{"formula": "alpha-FePO4", "sg": "P3121", "xc": "hybrid DFT (HSE06)", "total spin moment [μB/formula unit]": 0.00}
{"formula": "AuSb4P5", "sg": "#3", "xc": "r2SCAN+rVV10", "total spin moment [μB/formula unit]": 0.00}
{"formula": "K2Mg3Te4", "sg": "Pm", "xc": "r2SCAN+rVV10", "total spin moment [μB/formula unit]": 0.00}
{"formula": "Nb4CrN5", "sg": "#139", "xc": "DFT (PBEsol)", "remark": "not the ground state; doubtful", "total spin moment [μB/formula unit]": 2.65}
{"formula": "TaMnGe", "sg": "#189", "xc": "DFT-LDA", "total spin moment [μB/formula unit]": 0.56}
{"formula": "Ti2Ni2RhIrAl2", "sg": "P-4m2", "xc": "DFT (r2SCAN)", "total spin moment [μB/formula unit]": 0.00}
{"formula": "Ca3GeN3", "sg": "R-3", "xc": "hybrid DFT (HSE06)", "total spin moment [μB/formula unit]": 0.00}
{"formula": "inverse spinel cupric ferrite", "sg": "#74", "xc": "r2SCAN0", "total spin moment [μB/formula unit]": 1.00}
{"formula": "LiAlTiO4", "sg": "Imma", "xc": "DFT (r2SCAN)", "total spin moment [μB/formula unit]": 0.00}
{"formula": "La2GeCl2", "sg": "#164", "xc": "r2SCAN+rVV10", "total spin moment [μB/formula unit]": 0.00}
{"formula": "Hf3SiN", "sg": "#63", "xc": "DFT (r2SCAN)", "total spin moment [μB/formula unit]": 0.00}
{"formula": "Ba2Rh", "sg": "#63", "xc": "DFT (PBE)", "total spin moment [μB/formula unit]": 0.00}
{"formula": "Th5Ir2In4", "sg": "#55", "xc": "DFT (r2SCAN)", "total spin moment [μB/formula unit]": 0.00}
{"formula": "Pd2CoNi", "sg": "P3m1", "xc": "DFT-LDA", "remark": "another spin order may be lower", "total spin moment [μB/formula unit]": 3.11}
{"formula": "Hf3Ni4Be2Si2", "sg": "#71", "xc": "DFT (r2SCAN)", "total spin moment [μB/formula unit]": 0.00}
{"formula": "Ba4Ir3Si20", "sg": "#223", "xc": "DFT (r2SCAN)", "total spin moment [μB/formula unit]": 0.00}
{"formula": "ZnFeVO5", "sg": "#15", "xc": "r2SCAN+U", "total spin moment [μB/formula unit]": 0.00}
{"formula": "tetragonal zircon bismuth vanadium tetraoxide", "sg": "#141", "xc": "r2SCAN+U", "total spin moment [μB/formula unit]": 0.00}
{"formula": "PaPd6Pb", "sg": "#123", "xc": "DFT (r2SCAN)", "total spin moment [μB/formula unit]": 0.00}
{"formula": "Li3CuO2", "sg": "Ibam", "xc": "r2SCANh", "total spin moment [μB/formula unit]": 0.00}
{"formula": "ScCoSn", "sg": "#62", "xc": "DFT (r2SCAN)", "total spin moment [μB/formula unit]": 0.00}
{"formula": "LaFe2Zn2C", "sg": "#123", "xc": "DFT (r2SCAN)", "remark": "doubtful: the run may have ended in a false, metastable or unconverged electronic or spin state; another spin order may be lower", "total spin moment [μB/formula unit]": 4.10}
{"formula": "ReVS3Te", "sg": "#156", "xc": "DFT-LDA", "total spin moment [μB/formula unit]": 0.43}
{"formula": "Fe3Ru4Si", "sg": "#139", "xc": "DFT (PBEsol)", "total spin moment [μB/formula unit]": 0.00}